Computed values

* Rb$_{2}$Hg$_{2}$PdBr$_{4}$Cl$_{4}$ (C2/m): r2SCAN+rVV10 calculated direct gap E$_{g}$^dir 1.85 eV, calculated band gap with SOC 1.78 eV
* Sr2ZrO2S2 (I4/mmm): HSE06 calculated direct gap E$_{g}$^dir 3.50 eV, calculated band gap with SOC 3.45 eV
* KCdAs (P4/nmm): GW (G₀W₀@r2SCAN) calculated direct gap E$_{g}$^dir 1.02 eV, Z factor at the valence band edge 0.74, QP weight at the CBM 0.76, calculated band gap with SOC 0.94 eV, calculated lowest direct bandgap including spin-orbit interaction 0.94 eV
* elpasolite-type (NH$_{4}$)$_{2}$NaCrF$_{6}$: HSE06 calculated direct gap E$_{g}$^dir 5.89 eV
* antimony(III) oxyfluoride (P2$_{1}$/c): HSE06 calculated direct gap E$_{g}$^dir 4.51 eV, calculated band gap with SOC 4.34 eV, calculated lowest direct bandgap including spin-orbit interaction 4.43 eV
* scheelite-type NaLaMo$_{2}$O$_{8}$ (I-4): r2SCAN calculated direct gap E$_{g}$^dir 3.99 eV
* Ti$_{3}$TeO$_{8}$ (P1): r2SCAN calculated direct gap E$_{g}$^dir 3.81 eV, calculated band gap with SOC 3.68 eV
* MgMnP$_{2}$O$_{7}$ (C2): r2SCAN+U calculated direct gap E$_{g}$^dir 4.63 eV